First-principles data

With r2SCAN shifted to the HSE06 gap, we obtain for Rb₄Cd₂PbGe (#38) a calculated optical absorption onset relative to E_g of 0.35 eV, an optical absorption edge at 10 μm⁻¹ (direct transitions only) of 1.60 eV, a direct-transition absorption coefficient α(589 nm) of 49 per μm and an ideal solar cell efficiency η (thickness L = 0.5 μm, direct absorption) of 11.1 %.